barium zirconium tin oxide Ba3ZrSn2O9 (P4/mmm, tetragonal), uniaxial strain ε = +1% along [001] | HSE06@PBE | theoretical E_g (direct) 3.355 eV